First-principles data

When YbAs (space group Fm-3m) is calculated with vdW-DF2, the spin moment of Yb is 0.00 μB. As measured, YbAs (Fm-3m) has an ordered moment of 0.82 μB (for Yb).